Simulation summary

According to r²SCAN, trigonal LaMo2O6 in P-31m, no. 162 has a cell volume V (Z = 1) of 124.1 Å³. According to PBE+U, trigonal Cs2Ni2Si2O7 in P-31m, no. 162 has a cell volume V (Z = 1) of 169.3 Å³. According to r2SCAN+rVV10, tetragonal Al7AsSb6 in I-4m2, no. 119 has a cell volume V (28 atoms) of 789.7 Å³. At the r2SCAN+rVV10 level, hexagonal FrAs4O6Cl in P6/mmm, no. 191 shows a cell volume V (Z = 1) of 231.0 Å³.